Computed values

formula & symmetry & case & method & energy of adsorption of CO from the D4-corrected HSE06 hybrid functional [eV] \\
\hline
MgAl2SiN4 & I-42m & (102) surface & the study of adsorption in HSE06+D4 (starting from r2SCAN+rVV10's structures) & -1.54 \\